DFT results

HSE06 run on monoclinic ZrO2 in P21/c, Y on Zr's site next to Y on Zr's site (remark: the host may rearrange around Y_Zr–Y_Zr(+2); shallow levels aren't counted) finished: highest stable charge = 2 e